crystal  symmetry  theory  splitting of the top two valence bands [eV]
C16H18OS  P-1  r2SCAN+rVV10  0.00
TlTa(PO4)2  C2/m  r2SCAN meta-GGA  0.16
rhombohedral bismuth triiodide  -  r2SCAN+rVV10  0.00
K3PaSi2O8  P-3m1  r2SCAN meta-GGA  0.00
Li2Pb3HfS6  C2/m  r2SCAN meta-GGA  0.99
Cs2CdTe2  Ibam  r2SCAN+rVV10  0.00
SrAcAsSe  R3m  r2SCAN+rVV10  0.00
Tl2ZrW3O12  R-3m  r2SCAN meta-GGA  0.00
KLiGeO3  Cmcm  r2SCAN meta-GGA  0.00
Cs5KF6  C2/m  r2SCAN meta-GGA  0.00
Ag3PS3  P21/c  r2SCAN meta-GGA  0.00
uranyl molybdate  P21/c  r2SCAN meta-GGA  0.00
CaInF5  Immm  r2SCAN meta-GGA  0.03
La3GaTe6  Cmc21  r2SCAN+rVV10  0.08
In4SnSe4  Pa-3  r2SCAN+rVV10  0.00
La2GeAt2  P-3m1  r2SCAN+rVV10  0.00
Ta2CoIrSn2  Pm  r2SCAN meta-GGA  0.00
Tl2Sn2S5  C2/c  r2SCAN+rVV10  0.08
sibirskite (CaBO2(OH))  -  r2SCAN meta-GGA  0.01
RbNaSc2Cl8  R-3  r2SCAN+rVV10  0.00
KLaP2S6  P21/c  r2SCAN meta-GGA  0.00
ferroelectric lithium niobate  R3c  r2SCAN meta-GGA  0.00
Cs2AlP3O10  P21/c  r2SCAN meta-GGA  0.00
scandium(III) telluride  P-1  r2SCAN+rVV10  0.00